| compound | symmetry | method | remark | result |
|---|---|---|---|---|
| RbSnBr2F | P21/m | r2SCAN+rVV10 | - | E_above_hull 0.0 meV atom⁻¹; energy of cohesion 3.45 eV atom⁻¹; ρ 4.52 g/cm^3; formation enthalpy with spin-orbit coupling -1.809 eV atom⁻¹ |
| C13H13ClN4O7 | P-1 | r2SCAN+rVV10 | - | E_above_hull 486 meV atom⁻¹; energy of cohesion 4.67 eV atom⁻¹; ρ 1.68 g/cm^3 |
| CeCrS3 | Pnma | r²SCAN | - | E_above_hull 0.0 meV atom⁻¹; energy of cohesion 5.01 eV atom⁻¹; ρ 4.92 g/cm^3 |
| Rb2Pb(OH)6 | R-3 | r²SCAN | - | E_above_hull 0.0 meV atom⁻¹; energy of cohesion 3.62 eV atom⁻¹; ρ 4.51 g/cm^3; formation enthalpy with spin-orbit coupling -1.240 eV atom⁻¹ |
| CuPH2Se4 | P1 | r²SCAN | - | E_above_hull 24 meV atom⁻¹; energy of cohesion 2.83 eV atom⁻¹; ρ 4.07 g/cm^3 |
| Na8As2Se | C2/m | r2SCAN+rVV10 | - | E_above_hull 27 meV atom⁻¹; energy of cohesion 2.34 eV atom⁻¹; ρ 2.58 g/cm^3 |
| Cu2CdSnTe3Se | Cm | r2SCAN+rVV10 | - | E_above_hull 25 meV atom⁻¹; energy of cohesion 3.19 eV atom⁻¹; ρ 6.02 g/cm^3; formation enthalpy with spin-orbit coupling -0.277 eV atom⁻¹ |
| MgVSiO5 | Cc | r2SCAN+U | - | E_above_hull 56 meV atom⁻¹; ρ 3.68 g/cm^3 |
| C17H16N4O2 | P-1 | r2SCAN+rVV10 | - | E_above_hull 191 meV atom⁻¹; energy of cohesion 5.08 eV atom⁻¹; ρ 1.42 g/cm^3 |
| Er2CF2 | P-3m1 | r²SCAN | 4f levels left out | E_above_hull 0.0 meV atom⁻¹; ρ 9.10 g/cm^3 |
| NaLiMgSi | F-43m | r²SCAN | - | E_above_hull 49 meV atom⁻¹; energy of cohesion 2.40 eV atom⁻¹; ρ 1.89 g/cm^3 |
| KCuTeBr6 | C2 | r2SCAN+rVV10 | - | E_above_hull 70 meV atom⁻¹; energy of cohesion 2.53 eV atom⁻¹; ρ 3.99 g/cm^3; formation enthalpy with spin-orbit coupling -0.700 eV atom⁻¹ |
| MgAuF5 | P-1 | r²SCAN | - | E_above_hull 17 meV atom⁻¹; energy of cohesion 3.67 eV atom⁻¹; ρ 5.50 g/cm^3; formation enthalpy with spin-orbit coupling -2.329 eV atom⁻¹ |
| NdCrOS2 | C2/m | r²SCAN | 4f levels left out | E_above_hull 0.0 meV atom⁻¹; ρ 5.44 g/cm^3; total moment (4f moments not included) 3 μB per formula unit |
| C32H28Cl2CuN4 | P-1 | r2SCAN+rVV10 | - | E_above_hull 186 meV atom⁻¹; energy of cohesion 5.10 eV atom⁻¹; ρ 1.56 g/cm^3 |
| BaAgInF6 | P312 | r²SCAN | - | E_above_hull 64 meV atom⁻¹; energy of cohesion 4.28 eV atom⁻¹; ρ 4.73 g/cm^3 |
| KAgBr6 | P-1 | r2SCAN+rVV10 | - | E_above_hull 82 meV atom⁻¹; energy of cohesion 2.18 eV atom⁻¹; ρ 3.91 g/cm^3 |
| C17H18N2S2 | P-1 | r2SCAN+rVV10 | - | E_above_hull 151 meV atom⁻¹; energy of cohesion 4.88 eV atom⁻¹; ρ 1.37 g/cm^3 |
| CuZnMo2O8 | P1 | r2SCAN+U | - | E_above_hull 17 meV atom⁻¹; ρ 4.33 g/cm^3 |
| SmTbY2N4 | P2/m | r²SCAN | 4f levels left out | E_above_hull 7 meV atom⁻¹; ρ 7.46 g/cm^3 |
| HgAsP | P1 | r²SCAN | - | E_above_hull 83 meV atom⁻¹; energy of cohesion 2.16 eV atom⁻¹; ρ 7.06 g/cm^3; formation enthalpy with spin-orbit coupling 0.076 eV atom⁻¹ |
| CaMnP2O7 | P21/c | r2SCAN+U | - | E_above_hull 7 meV atom⁻¹; ρ 3.26 g/cm^3 |
| NaTl3Ce2S6 | C2/m | r2SCAN+rVV10 | - | E_above_hull 12 meV atom⁻¹; energy of cohesion 4.34 eV atom⁻¹; ρ 5.80 g/cm^3; formation enthalpy with spin-orbit coupling -1.358 eV atom⁻¹ |
| Na3AsO3S | R3c | r²SCAN | - | E_above_hull 1 meV atom⁻¹; energy of cohesion 3.84 eV atom⁻¹; ρ 2.94 g/cm^3 |